Computed values

## Eu<sub>3</sub>Ag<sub>8</sub>B<sub>6</sub> in Fmmm
PBE+U results
remark: another spin order may be lower
total magnetic moment: 21.64 μB/formula unit

## MgRhSb in F-43m
r2SCAN results
total magnetic moment: 0.00 μB/formula unit